r2SCAN+rVV10, harmonic, at constant volume predicts that LiHg<sub>2</sub>InTe<sub>4</sub> (I-42m, no. 121) has a harmonic heat capacity C<sub>V</sub> at 298 K (r2SCAN) of 191.2 J/(mol K).

r2SCAN+rVV10, harmonic, at constant volume gives Fr2PdBr4 (I4/mmm) a harmonic heat capacity C<sub>V</sub> at 298 K (r2SCAN) of 170.8 J/(mol K).

r2SCAN, harmonic, at constant volume gives Pt2InSb (P-6m2) a harmonic heat capacity C<sub>V</sub> at 298 K (r2SCAN) of 96.8 J/(mol K).

r2SCAN, harmonic, at constant volume gives Sc2InH2 (I4/mmm) (element: In) a harmonic heat capacity C<sub>V</sub> at 298 K (r2SCAN) of 77.5 J/(mol K).

r2SCAN, harmonic, at constant volume predicts that K5Ag2Se2Cl3 (I4/mmm) has a harmonic heat capacity C<sub>V</sub> at 298 K (r2SCAN) of 292 J/(mol K).

r2SCAN, harmonic, at constant volume predicts that BaAcGaO<sub>4</sub> (I4mm, no. 107) has a harmonic heat capacity C<sub>V</sub> at 298 K (r2SCAN) of 148.4 J/(mol K).

r2SCAN, harmonic, at constant volume gives CsCdP (P6<sub>3</sub>/mmc, no. 194) a harmonic heat capacity C<sub>V</sub> at 298 K (r2SCAN) of 71.7 J/(mol K).

r2SCAN, harmonic, at constant volume predicts that half-Heusler HfCoSb (element: Sb) has a harmonic heat capacity C<sub>V</sub> at 298 K (r2SCAN) of 70.2 J/(mol K).